Q: What does r2SCAN meta-GGA give for the (10-12) CaSiTeO₆ surface (P6₃22, no. 182)?
A: The surface IP is 6.5 eV.

Task: estimate the r2SCAN+rVV10 result for the (10-13) InSiS₃ surface (P-31m, no. 162) (terminated by S over S, a half layer of Si, S, In, S and S, from the bulk band edges).
Answer: surface IP 6.3 eV

Task: estimate the r2SCAN+U result for the (110) BaVAs₂O₈ surface (P2₁/c, no. 14) (terminated by Ba over O, from the bulk band edges).
Answer: surface IP 5.8 eV

Q: What does r2SCAN meta-GGA give for the (001) MgBAsO₅ surface (P2₁/c, no. 14)?
A: The surface IP is 7.0 eV.